First-principles data

r²SCAN+U run on Ba4 Fe1 O5 (P4/nmm, #129) finished: total spin moment = 0.00 μB per formula unit
r²SCAN+U run on Be15 Cr2 O18 (P-31m, #162) (remark: the magnetic order is undecided) finished: magnetic moment = 0.00 μB per formula unit